First-principles data

compound	symmetry	functional	cell volume [Å³]	number of formula units Z
Hg2SiTe4	I-4	r2SCAN+rVV10	450.0	2